Computed values

Task: estimate the DFT (r2SCAN) result for GaSi$_3$C$_3$N (No. 6).
Answer: α$_e$ 0.457, binding energy of the electron polaron 50 meV, e⁻ polaron eff. mass 0.47 mₑ, Fröhlich α (holes) 0.691, hole polaron binding energy 76 meV and effective mass of the hole polaron 1.0 mₑ